* wurtzite-stannite Cu2CdGeS4 in Pmn21: r2SCAN switching energy barrier ΔE (upper limit) 210 meV atom⁻¹, upper bound to the double-well depth of the polar distortion 210 meV atom⁻¹, E_nonpolar − E_polar 210 meV atom⁻¹